Simulation summary

PET-OMat-S (machine-learned potential) run on Ti2VSn (P4/mmm) finished: lowest optical phonon at the zone centre (negative if imaginary) = 153.7 cm⁻¹